Calculated properties

Tl2HgAuCl6 in C2/m by r2SCAN+rVV10 -> separation of the two highest valence bands in the VBM spin channel 1.01 eV
Zn5Cu5Ni2 in C2/m, no. 12 by DFT (r2SCAN) -> Ni 3d projected DOS at the Fermi level (states/eV per Ni atom) 0.78, Cu 3d projected DOS at the Fermi level (states/eV per Cu atom) 0.10, Zn 3d projected DOS at the Fermi level (states/eV per Zn atom) 0.009
SnGeS2 in Pmc21, no. 26, periodic 3/3 multilayer by rev-vdW-DF2 -> volume 22.9 Å3/atom
In2Sr3P4 in C2/c, no. 15 by r2SCAN with spin–orbit coupling -> valence-band spin splitting 0.00 meV, VB spin-splitting coefficient α 0.00 eV Å, spin splitting of the conduction band 0.00 meV, SOC-induced spin-splitting parameter α (conduction band) 0.00 eV Å
CsBC3ClF9 in P213, no. 198, neutral B vacancy, in the boron-rich limit by DFT (r2SCAN) -> formation energy before relaxation 7.75 eV, total magnetic moment change ΔM 1 μB
AlGa3N2P2 in Cmm2, no. 35 by MS1 -> formation energy -0.36 eV atom⁻¹
Al3CoZr2 in P63/mmc, no. 194 by r2SCAN with spin–orbit coupling -> magnetocrystalline anisotropy coefficient 0.075 MJ/m³, MAE 0.047 meV per magnetic atom, magnetic anisotropy field HK 0.63 T, hardness parameter κ 1.02, theoretical (BH)_max 18 kJ/m³, spin magnetization μ₀M 0.30 T
Bi2La2Sr in P4/mbm, no. 127 by r2SCAN+rVV10 -> number of 6p electrons per bismuth atom in filled states 3.9, band center ε_6p − EF of occupied Bi states -2.29 eV
Y2CeTl3Te6 in C2/m, no. 12 by r2SCAN+rVV10 -> density of states effective mass for electrons 14 m_0, effective density of states at the conduction band edge at 300 K 1.3e+21 cm^-3, energy offset of the next same-spin conduction band 0.00 eV, hole effective mass mp* 0.54 m_0, valence-band density-of-states effective mass 0.42 m_0, VB effective density of states at 300 K 6.7e+18 cm^-3
Ga2Zn2La in I4/mmm, no. 139 by DFT (r2SCAN) -> shear modulus 44.6 GPa, Young's modulus 113 GPa, Poisson's ratio ν 0.26, mass density 6.96 g/cm³, bulk modulus 78.3 GPa, universal anisotropy 0.36
InPt6Ba2As in R-3m, no. 166 by DFT (r2SCAN) -> ⟨q_Bader⟩(Ba) 1.40 e, ⟨q_Bader⟩(Pt) -0.61 e, ⟨q_Bader⟩(In) 0.74 e, ⟨q_Bader⟩(As) 0.15 e
AuNa2H5 in I4mm, no. 107 by r2SCAN shifted to the HSE06 gap -> calculated onset–gap separation (E_onset − E_gap) 1.05 eV, absorption threshold for vertical transitions at α = 10 μm⁻¹ 3.10 eV, α at 589 nm (direct transitions only) 0.00 per μm, maximum theoretical PV efficiency for a 0.5-micrometer-thick absorber (direct absorption only) 4.3 %
Zn0.42Ge0.3W0.2In0.08O1.74 glass by r2SCAN+rVV10 (remark: a learned potential made the glass) -> ρ 5.58 g/cm³
D022 Pd3Ta in I4/mmm, no. 139, Nb on the Ta site, 1-in-9 replacement by vdW-DF3-opt2 -> average DOS within approximately ±0.4 eV of the Fermi level 0.417 states/eV per atom
IrMgO4 in P21/c, no. 14 by DFT (r2SCAN) -> degree of elongation of the equilibrium particle shape 1.5, Wulff shape flatness 1.02, Wulff area fraction of the main facet family 55 %, weighted surface energy of the Wulff shape 1.22 J m⁻², formation energy E_f of 5 nm NPs -1.344 eV atom⁻¹, Wulff crystal sphericity 0.88
Th2AcLiN4 in Cmcm, no. 63 by r2SCAN shifted to the HSE06 gap with spin–orbit coupling -> calculated onset–gap separation (E_onset − E_gap) 0.82 eV, absorption threshold for vertical transitions at α = 10 μm⁻¹ 3.29 eV, α at 589 nm (direct transitions only) 1.5 per μm, maximum theoretical PV efficiency for a 0.5-micrometer-thick absorber (direct absorption only) 13.7 %
Cu2InGaS4 in I-42m, holes by r2SCAN with spin–orbit coupling (remark: The undoped crystal's own electrons and holes change the coefficient by 10 μV/K or more up to 10¹⁸ per cm³ at 600 K and up to 10¹⁹ at 900 K, and the second set's often at heavier doping and lower temperature too. Those values, of which some even have their sign reversed, hang on the gap, and on giving electrons and holes the same relaxation time. r2SCAN usually makes a gap too narrow. HSE06 gives these bands a gap of 1.42 eV) -> Seebeck coefficient (1e+18 cm⁻³ doping, 900 K) -127 μV/K, Seebeck coefficient (1e+19 cm⁻³ doping, 900 K) 438 μV/K, Seebeck coefficient (1e+20 cm⁻³ doping, 900 K) 361 μV/K, Seebeck coefficient (1e+21 cm⁻³ doping, 900 K) 183 μV/K
In3Y7N2 in Cmmm, no. 65 by DFT (r2SCAN) -> formation energy -1.05 eV atom⁻¹
NiAuSe2 in P63/mmc by DFT (r2SCAN) -> unscreened Drude plasma energy 2.81 eV, smallest principal value of unscreened ħω_p 1.08 eV, lowest plasmon frequency 18.39 eV, solar absorptance at zero transmittance 57 %, visible light transmittance of a 10 nm film 35 %, hyperbolic window width 0.36 eV
PtK2FrO2 in Pnnm, no. 58 by DFT (r2SCAN) -> calculated minimum vertical gap between the valence and conduction bands 0.32 eV, calculated SOC-corrected band gap 0.31 eV
MgSnN2 (magnesium tin nitride) in I-42d, no. 122 by DFT (r2SCAN) -> stiffness coefficient c11 176 GPa, stiffness coefficient c12 106 GPa, stiffness coefficient c13 115 GPa, stiffness coefficient c33 184 GPa, stiffness coefficient c44 103 GPa, stiffness coefficient c66 95.4 GPa
Pd3LaGe2 in C2/m, no. 12 by DFT (r2SCAN) -> number of 5d electrons per lanthanum atom in filled states 2.1, band center ε_5d − EF of occupied La states -2.63 eV, number of 4f electrons per lanthanum atom in filled states 0.2, band center ε_4f − EF of occupied La states -2.03 eV, number of 4d electrons per palladium atom in filled states 9.2, band center ε_4d − EF of occupied Pd states -3.36 eV
P3121 GeO2(10-10) on I4/mmm Rb2HgO2(110) by r2SCAN+rVV10 -> smallest cross-interface atomic separation 1.72 Å
AuNi6Pt in P4/mmm, no. 123, -1.5% equibiaxial strain in (001) by DFT (PBEsol) -> average DOS within approximately ±0.2 eV of the Fermi level 1.587 states/eV per atom, DOS spin polarization near EF -71.36 %, maximum atom-resolved spin moment 0.595 μB, strain energy per atom 4.896 meV atom⁻¹, average in-plane stress (tensile positive) -4.270 GPa
PtPdRhMn in Pmmm, no. 47 by DFT (r2SCAN) -> ηQ(Pd) 0.68
Al2CaBa2As4 in C2/m, no. 12 by r2SCAN+rVV10 and r2SCAN -> frequency of the strongest IR mode 263 cm⁻¹, absolute infrared intensity of the most intense band 618 km/mol, sum of IR intensities 3187 km/mol, maximum polar LO phonon wavenumber 388 cm⁻¹
In2CeKBr6 in R3, no. 146 by r2SCAN+U shifted to the HSE06 gap -> RI (long-wavelength limit) 1.79, optical permittivity ε_opt 3.21, index of refraction at 589 nm 1.83, Δn (long-wavelength limit) 0.017, optical anisotropy Δn (589 nm) 0.020, constringence 27
AgB2S4O16 in P-1, no. 2 by DFT (r2SCAN) -> principal component of the electric field gradient at the silver site -14.3 ×10²¹ V/m², ηQ(Ag) 0.28, principal component of the electric field gradient at the boron site 0.23 ×10²¹ V/m², ηQ(B) 0.75, B NQCC (absolute value) 0.223 MHz, highest-frequency B NQR line 0.121 MHz
Au2Ta in P6/mmm, no. 191 by r2SCAN+rVV10 -> shear modulus 70 GPa, Young's modulus 189 GPa
NbBS in P-3m1, no. 164 by r2SCAN+rVV10 -> real part of the dielectric constant at a wavelength of 633 nm 14, absorptive part ε2 of the complex permittivity for 633 nm light 9.3
cubic diamond (carbon), C 1s core level, reference: graphite, in space group 194 by DFT (r2SCAN) -> binding energy below the valence band edge 284.62 eV, core-level binding energy shift 0.22 eV, core-level shift excluding final-state screening -0.20 eV, final-state part of the XPS binding energy shift 0.42 eV
GaPt3Ca2Ge4 in P-4m2, no. 115 by DFT (r2SCAN) -> density of states at the Fermi level with spin-orbit coupling 0.38 per eV per atom